Simulation summary

Calculations on SrNiAs2 (#63) with DFT-r2SCAN yield a states at the Fermi level per eV per atom of its element (Sr 4d) of 0.14, a states at the Fermi level per eV per atom of its element (Ni 3d) of 0.48, a states at the Fermi level per eV per atom of its element (As 4s) of 0.031 and a states at the Fermi level per eV per atom of its element (As 4p) of 0.29. With DFT-r2SCAN, we obtain for Ti6Rh5Ge (Immm) an electrons per atom (filled shells, Ge 4p) of 3.2 and a band centre from the Fermi level (filled shells, Ge 4p) of -3.79 eV. With r2SCAN shifted to the HSE06 gap, we obtain for CeAcTaN4 (#63) a theoretical onset above band gap of 0.00 eV, an onset of direct absorption at 10 per μm of 1.70 eV, a direct absorption at 589 nm of 26 per μm and an efficiency of an ideal solar cell 0.5 μm thick by direct absorption of 32.6 %. Calculations on holes in Ruddlesden-Popper Ba4Zr3S10 (#139) with r2SCAN+SOC (remark: The undoped crystal's own electrons and holes change the coefficient by 10 μV/K or more up to 10¹⁸ per cm³ at 600 K and up to 10¹⁹ at 900 K, and the second set's often at heavier doping and lower temperature too. Those values, of which some even have their sign reversed, hang on the gap, and on giving electrons and holes the same relaxation time. r2SCAN usually makes a gap too narrow. HSE06 gives these bands a gap of 1.18 eV) yield a Seebeck coefficient at 600 K (doping 1e+18 per cm³) of 628 μV/K, a Seebeck coefficient at 600 K (doping 1e+19 per cm³) of 538 μV/K, a Seebeck coefficient at 600 K (doping 1e+20 per cm³) of 342 μV/K and a Seebeck coefficient at 600 K (doping 1e+21 per cm³) of 147 μV/K. Calculations on WMnIr6 (#123) with DFT-r2SCAN yield a resistivity times mean free path along worst axis of 12.3 ×10⁻¹⁶ Ω m² and a spin polarisation of current of 9 %. With DFT-r2SCAN, we obtain for Mg2IrAg2 (#139) an absorption of a small sphere in water (400 to 700 nm) of 25 μm²/μm³ and an absorption of a small sphere in water (700 to 1350 nm) of 4.3 μm²/μm³. With DFT-r2SCAN, we obtain for LaCoIn (#12) a volume of 22.6 Å³/atom. Calculations on YPdGa3 (#62) with DFT-r2SCAN yield a plasma frequency of 3.86 eV, a rms Fermi velocity of 5.43 ×10⁵ m/s, a resistivity times mean free path of 18.7 ×10⁻¹⁶ Ω m², a lowest plasma frequency of 2.64 eV, a highest plasma frequency of 5.19 eV and a resistivity times mean free path along best axis of 10.8 ×10⁻¹⁶ Ω m². Calculations on CsTlSb (#2) with r2SCAN+rVV10 yield a field gradient Vzz (Sb) of 29.0 ×10²¹ V/m², a field gradient's asymmetry (Sb) of 0.64, a quadrupole coupling size (Sb) of 381 MHz and a highest NQR line (Sb) of 107 MHz. Calculations on La3TaO7(110) (Cmcm) with a RhTe(10-11) (P63/mmc) overlayer with r2SCAN+rVV10 with HSE06 band edges (remark: this method failed a lab check: a barrier's change between two metals on one substrate) yield an electron barrier of 2.62 eV and a hole barrier of 2.31 eV. Calculations on HgGa4As4Se (#8) (temperature: 300, grain: 20, mass of: Hg, mass: 69.7) with Boltzmann equation in r2SCAN, with Hg's mass set to 69.7 yield a mean lattice thermal conductivity at 300 K by the Boltzmann equation in r2SCAN, with one element's mass changed of 5.83 W/(m K), a lattice thermal conductivity in its best direction at 300 K by the Boltzmann equation in r2SCAN, with one element's mass changed of 6.94 W/(m K), a lattice thermal conductivity in its worst direction at 300 K by the Boltzmann equation in r2SCAN, with one element's mass changed of 4.87 W/(m K), a ratio of the best direction's lattice thermal conductivity to the worst's at 300 K by the Boltzmann equation in r2SCAN, with one element's mass changed of 1.43, a mean lattice thermal conductivity with one isotope of each element at 300 K by the Boltzmann equation in r2SCAN, with one element's mass changed of 5.88 W/(m K) and a mean width of the phonons, as a share of their frequency, at 300 K by the Boltzmann equation in r2SCAN, with one element's mass changed of 1.32 %. With rVV10, we obtain for RhAl3 (#223) a lowest optical phonon at the zone centre (negative if imaginary) of 123.8 cm⁻¹. Calculations on Ti2Al2C3 (#12) with OFR2 yield a formation energy of -0.44 eV/atom. With DFT-r2SCAN, we obtain for Ba2PmBiO6 (#12) a nearest neighbours (Bi–O) of 2.11 Å, a nearest neighbours (Pm–O) of 2.31 Å and a nearest neighbours (Ba–O) of 2.72 Å. Calculations on Sb2TeSe2(0001) (R3m) covered by LiPd(0001) (P-6m2) with r2SCAN+rVV10 (remark: this method failed a lab check: work of separation) yield a work of separation of 1.07 J/m². With r2SCAN+rVV10, we obtain for NaSbTeO6 (Pnn2) a shear modulus of 53 GPa and a Young's modulus of 136 GPa. Calculations on Mg12InSn3 (#123) with DFT-r2SCAN yield a width of hyperbolic range of 0.00 eV and a mean interband ε2 from 800 to 2500 nm of 30. Calculations on NaCaLuH6 (#174) with r2SCAN+rVV10 yield a theoretical band gap of 3.58 eV. With DFT-HSE06, we obtain for BaLa3Mn4O12 (#25) a theoretical gap of one spin of 4.73 eV. With r2SCAN+rVV10, we obtain for RbNa2ScBr6 (#146) an electron density of states mass of 16 m_e, an effective density of conduction states at 300 K of 1.7e+21 per cm³, a distance to the next conduction band of 0.01 eV, a hole mass of 10 m_e, a hole density of states mass of 19 m_e and an effective density of valence states at 300 K of 2.1e+21 per cm³. Calculations on Dy3GaS6 (#36) (at T = 600 K) with DFT-r2SCAN yield a lattice thermal conductivity within one 100 nm grain (a) of 1.3 W/(m K), a lattice thermal conductivity within one 100 nm grain (b) of 1.1 W/(m K) and a lattice thermal conductivity within one 100 nm grain (c) of 1.4 W/(m K). With DFT-r2SCAN, we obtain for the RaTaO3(221) surface (#221) a surface energy of 1.18 J/m2. Calculations on Mn3FeN (Cmmm) with DFT-r2SCAN yield a nearest neighbours (Mn–N) of 1.93 Å and a nearest neighbours (Fe–Fe) of 2.63 Å. Calculations on ZrNi9Zn2 (P4/mmm) with DFT-r2SCAN yield a states at the Fermi level of 0.60 per eV per atom.